compound	symmetry	theory	remark	result
HgZn3Ca3	Imm2	HISS	-	unit cell volume 366.4 Å³; number of atoms in the cell 14; volume per atom 26.17 Å³
CuSr3Te2O9	P-3m1	DFT (r2SCAN)	-	unit cell volume (15 atoms) 200.7 Å³
AuYSi	P63/mmc	DFT-LDA	-	cell volume V 117.8 Å³; number of atoms in the cell 6
ThPb5K3F17	P1	DFT (r2SCAN)	-	unit cell volume 425.1 Å³; number of atoms in the cell 26; volume per atom 16.35 Å³
SnMn2Sr2Ge	Imma	PET-OMat-S (machine-learned potential)	not the ground state	unit-cell volume 642.3 Å³; number of formula units Z 4
SnSiP2	I-42d	SCAN+rVV10	-	conventional cell volume 343.6 Å³; number of formula units Z 4
MoSe2	Pa-3	hybrid DFT (HSE06)	-	cell volume V 246.7 Å³; number of formula units Z 4
Pt2CoSi6	I4/mmm	AM05	-	volume of the unit cell (Z = 2) 262.1 Å³